PET-OMat-S (machine-learned potential) predicts that rhombohedral magnesium lanthanum tantalum oxide MgLa₂TaO₆ (R-3, #148) has a cell volume V (hexagonal axes) of 388.2 Å³ and a number of atoms in the cell of 30.

r²SCAN gives NaBiS2 (R-3m) a unit cell volume (hexagonal axes, Z = 3) of 286.7 Å³.

r²SCAN gives triclinic copper niobium oxide CuNbO₃ (P-1, #2) a volume of the conventional unit cell of 124.8 Å³ and a number of atoms in the cell of 10.

Stillinger-Weber (force field) gives CdHgTeSe (Pm) a unit cell volume of 246.1 Å³ and a number of atoms in the cell of 8.

PBEsol gives LaCuZn2Si (Imm2) a unit cell volume (10 atoms) of 177.2 Å³.

HSE03 gives monoclinic Pb₃ZnSeTe₃ (Pm, #6) a cell volume (Z = 1) of 284.6 Å³ and a volume per atom of 35.58 Å³.

EAM (force field) predicts that rhombohedral Co-Pt-Fe compound Co₃Pt₂Fe₃ (R-3m, #166) has a volume of the conventional unit cell (hexagonal axes, Z = 3) of 277.9 Å³.

r2SCAN+rVV10 gives PbTa3S6 (P63/mcm) a unit cell volume of 429.6 Å³ and a number of atoms in the cell of 20.

r²SCAN gives orthorhombic zinc aluminum fluoride ZnAlF₅ (Cmcm, #63) a volume of the conventional unit cell (28 atoms) of 318.6 Å³ and a volume per atom of 11.38 Å³.

MACE-MPA-0 (machine-learned potential) gives rhombohedral hafnium titanium niobium nitride HfTi₂Nb₂N₅ (R3m, #160) a unit cell volume (hexagonal axes, Z = 3) of 316.5 Å³.

EAM (force field) gives PtCu2Al (P-3m1) a unit cell volume of 52.83 Å³, a number of atoms in the cell of 4 and a volume per atom of 13.21 Å³.

MACE-MPA-0 (machine-learned potential) predicts that trigonal In₃PAsSb (P3m1, #156) has a unit cell volume (Z = 1) of 184.2 Å³ and a volume per atom of 30.70 Å³.

PBEsol gives vacancy-ordered double perovskite Cs2SnCl6 (Fm-3m) a volume of the conventional unit cell of 1101 Å³ and a number of atoms in the cell of 36.

MACE-MPA-0 (machine-learned potential) predicts that tetragonal ordered Ta₁.₅Nb₀.₅S₅ (P4mm, #99) has a unit cell volume (14 atoms) of 487.3 Å³ and a volume per atom of 34.81 Å³.

r²SCAN gives orthorhombic Cu₂GeTeSe₂ (Cmc2₁, #36) a unit-cell volume of 556.8 Å³ and a number of formula units Z of 4.

LDA predicts that tetragonal Ni-Sn compound Ni₂Sn₅ (I4/mmm, #139) has a volume of the unit cell of 572.6 Å³ and a number of formula units Z of 4.

r²SCAN gives tetragonal hafnium antimonide Hf₂Sb (I4/mmm, #139) a volume of the conventional unit cell (12 atoms) of 262.8 Å³ and a volume per atom of 21.90 Å³.

rev-vdW-DF2 predicts that trigonal Ir-Cu-Al compound IrCu₂Al₃ (P-3m1, #164) has a cell volume of 80.13 Å³ and a number of formula units Z of 1.

r²SCAN gives orthorhombic Gd-Ru-In compound Gd₂Ru₂In (Immm, #71) a unit cell volume of 217.4 Å³ and a number of atoms in the cell of 10.

MACE-MPA-0+D3(BJ) (machine-learned potential) predicts that tetragonal barium zirconium tin oxide Ba₂ZrSnO₆ (P4/mmm, #123) has a volume of the unit cell of 147.7 Å³ and a number of atoms in the cell of 10.

r²SCAN predicts that AgCu (I41/amd) has a unit-cell volume of 115.5 Å³ and a number of formula units Z of 4.

sX-LDA predicts that rhombohedral Na₂ScO₆Cl (R-3, #148) has a unit-cell volume (hexagonal axes) of 280.5 Å³ and a number of formula units Z of 3.

r²SCAN predicts that orthorhombic indium iridium oxide In₂IrO₅ (Pnma, #62) has a cell volume V of 387.8 Å³, a number of formula units Z of 4 and a volume per atom of 12.12 Å³.

r²SCAN predicts that Mg2Zn3Te2O3 (P1) has a unit cell volume (10 atoms) of 173.5 Å³.

LDA+U predicts that orthorhombic Ce₂O₂Cl₅ (Cmmm, #65) has a volume of the conventional unit cell (Z = 2) of 451.6 Å³.

r²SCAN predicts that lacunar spinel Mo₄AlS₈ (F-43m, #216) has a unit cell volume of 934.8 Å³ and a number of formula units Z of 4.

TM gives tetragonal ordered Ba₀.₅Sr₀.₅WO₄ (I-4, #82) a unit cell volume (24 atoms) of 374.7 Å³.

PET-MAD-S 1.6 (machine-learned potential) predicts that tetragonal Sc-Ir-Rh-Pb compound Sc₃IrRhPb (I4/mmm, #139) has a unit-cell volume (24 atoms) of 464.4 Å³.

HSE06+D3(BJ) gives orthorhombic InPS₃ (Cmc2₁, #36) a unit cell volume of 395.8 Å³ and a number of formula units Z of 4.

PBEsol gives trigonal ordered Hg₀.₂₅Zn₀.₇₅Se₀.₅Te₀.₅ (P3m1, #156) a conventional cell volume of 213.1 Å³ and a number of atoms in the cell of 8.

r²SCAN predicts that hexagonal Y-Mg-Pd compound YMgPd (P-62m, #189) has a unit-cell volume of 194.9 Å³ and a number of formula units Z of 3.

rev-vdW-DF2 predicts that orthorhombic manganese sulfide MnS₂ (Fmm2, #42) has a unit cell volume (12 atoms) of 192.7 Å³.